Calculated properties

Tl6MoBr12 (P-1); r2SCAN+rVV10; EFG tensor eigenvalue Vzz for Mo 6.52 ×10²¹ V/m²; EFG asymmetry (Mo) 0.61; Mo NQCC (absolute value) 3.47 MHz; Mo NQR frequency ν_NQR (highest line) 0.978 MHz
CsPr2Ag3Te5 (Cmcm); r2SCAN+rVV10 shifted to the HSE06 gap; n∞ 2.92; ε_inf 8.55; real refractive index (589 nm) 3.73; long-wavelength Δn 0.180; 589 nm birefringence 0.236; absorption threshold for vertical transitions at α = 1 μm⁻¹ 2.03 eV
Sr6Bi2AsSe (P21/c); r2SCAN+rVV10; avg. Bader vol. (Sr) 23.9 Å3; avg. Bader vol. (Bi) 69.6 Å3; avg. Bader vol. (As) 48.6 Å3; avg. Bader vol. (Se) 44.6 Å3
BaBi2O5 (Cmcm); r²SCAN; total solar absorptance of an opaque surface 73 %; daylight transmission at 10 nm thickness 87 %; hyperbolic bandwidth 0.62 eV; average interband ε₂ between 800 and 2500 nm 10
Si2Se3O (C2); r²SCAN; mean atomic volume 23.8 A^3/atom
CoZn3 (P63/mmc); r2SCAN, by a search for non-collinear orders; total magnetization from a noncollinear calculation 0.00 μB per formula unit
monoclinic Nb2Se(001) grown on rhombohedral NaTmS2(10-14); r2SCAN+rVV10 (remark: this method failed a lab check: work of separation); work of separation (WoS) 0.64 J/m^2
YNi2Ga2 (P4/nmm); r²SCAN; yttrium 4d density of states at the Fermi energy per eV per yttrium atom 0.78; nickel 3d density of states at the Fermi energy per eV per nickel atom 0.56; gallium 4s density of states at the Fermi energy per eV per gallium atom 0.045; gallium 4p density of states at the Fermi energy per eV per gallium atom 0.48
Pd6AuAl (P4/mmm); r²SCAN; free-carrier plasma energy without interband screening 5.55 eV; lowest bare plasma energy over all polarisations 5.49 eV; plasmonic figure of merit −ε′/ε″ at 633 nm 0.54; total solar absorptance of an opaque surface 32 %; daylight transmission at 10 nm thickness 26 %; hyperbolic bandwidth 0.00 eV
Cs2KScSb2 (Ibam); r2SCAN+rVV10; Cs 5p electron count per atom (filled states) 6.0; centre of gravity of the occupied Cs 5p states with respect to the top of the valence band -9.64 eV; K 3p electron count per atom (filled states) 6.0; centre of gravity of the occupied K 3p states with respect to the top of the valence band -14.65 eV; Sc 3d electron count per atom (filled states) 1.6; centre of gravity of the occupied Sc 3d states with respect to the top of the valence band -1.00 eV
MoO(PO4) (P-1); r2SCAN+U shifted to the HSE06 gap; n∞ 1.97; ε_inf 3.87; real refractive index (589 nm) 2.04; long-wavelength Δn 0.173; 589 nm birefringence 0.185; absorption threshold for vertical transitions at α = 1 μm⁻¹ 2.71 eV
SrAlSiN3 (P21), at T = 600 K; r²SCAN; lattice component of thermal conductivity (κl) 8.6 W m⁻¹ K⁻¹; phonon thermal conductivity of the isotopically pure crystal 8.6 W m⁻¹ K⁻¹; phonon thermal conductivity for a grain size of 100 nm 5.0 W m⁻¹ K⁻¹; phonon thermal diffusivity 2.9 mm²/s; constant-volume heat capacity 2.98 MJ/(m³ K); heat-capacity-weighted relative anharmonic linewidth (% of phonon frequency) 1.9
Zr2VMo (R-3m); MACE-MPA-0 (machine-learned potential); formation energy 0.11 eV per atom
Cs2AlF5 (P4/mmm); r²SCAN; formation energy -3.51 eV per atom
CaAuAl(100) surface (P4/nmm), 19.3 Å thick film; GGA-PBEsol; density of states within about 0.2 eV of the Fermi energy 0.518 states/eV per atom
Rb2Ce2S5 (Cmce); HSE; computed direct band gap 1.46 eV; computed band gap with SOC 1.30 eV; computed lowest direct energy gap with spin–orbit effects 1.30 eV
SrSn2Se5 (P21/m); r²SCAN; computed band-gap energy 0.00 eV
AgFeO2 (C2/c); r2SCAN+U; formation energy -1.11 eV per atom
Zn4TeSe3 (P-43m), Zn 2p3/2 core level; HSE; electron binding energy with the valence band edge Ev taken as zero 1018.45 eV
trigonal CdAs2O6(10-10) grown on rhombohedral Cs2O(0001); r2SCAN+rVV10; work of separation (WoS) 0.851 J/m^2; shortest nearest-neighbor distance across the interface 2.97 Å; interface dipole 4.78 eV
Ca2Zn4Ga3Si (P-4m2); r²SCAN; average interband ε₂ between 800 and 2500 nm 21
Os(0001) on MgCO3(10−14); r2SCAN+rVV10 with HSE06 band edges; electron barrier height 2.82 eV
FePd2Pt5 (I4/mmm); r²SCAN; ε″ (interband, 3 eV) 12; ε″ (interband, 5 eV) 4.7
Ca2BiCrO6 (Cmc21); r2SCAN+U shifted to the HSE06 gap; computed offset of the absorption onset above the band gap 0.09 eV; absorption threshold for vertical transitions at α = 10 μm⁻¹ 4.52 eV; linear absorption coefficient (direct transitions, 589 nm) 0.00 per μm; limiting efficiency of a 0.5-micrometre-thick solar cell based on the direct absorption spectrum 4.8 %